SrCa<sub>2</sub>I<sub>6</sub> (P-62m, No. 189) by vdW-DF2 -> cell volume (Z = 1) 357.0 Å³
W3MnB4 (Amm2) by r²SCAN -> cell volume 159.7 Å³, number of formula units Z 2, volume per atom 9.980 Å³
Rh<sub>4</sub>Mn (I4/m, No. 87) by r²SCAN -> cell volume 137.3 Å³, number of formula units Z 2
rutile SnO2 (P42/mnm) by GGA-PBE -> cell volume 74.93 Å³, number of formula units Z 2, volume per atom 12.49 Å³
InSb<sub>2</sub>S<sub>4</sub>Cl (C2/m, No. 12) by r²SCAN0 -> cell volume (32 atoms) 804.5 Å³
CuBS<sub>2</sub> (Pca2<sub>1</sub>, No. 29) by r²SCAN -> cell volume 450.6 Å³, number of atoms in the cell 32, volume per atom 14.08 Å³
RbCu2OsCl8 (P-1) by r²SCAN+rVV10 -> cell volume (Z = 1) 300.4 Å³, volume per atom 25.03 Å³
Be3CuSe2Te2 (C2) by PET-MAD-S 1.6 (machine-learned potential) -> cell volume 327.9 Å³, number of atoms in the cell 16
TiZrN<sub>2</sub>I<sub>2</sub> (Pmm2, No. 25) by PBE+D3(BJ) -> cell volume 132.7 Å³, number of formula units Z 1
BaSrF2 (C2/m) by r²SCAN+SOC -> cell volume (8 atoms) 227.1 Å³, volume per atom 28.39 Å³
Zr<sub>6</sub>As<sub>2</sub>O (C2/m, No. 12) by GGA-PBEsol -> cell volume (Z = 2) 323.6 Å³
HfZrP2S2 (Imm2) by r²SCAN -> cell volume (12 atoms) 214.9 Å³, volume per atom 17.91 Å³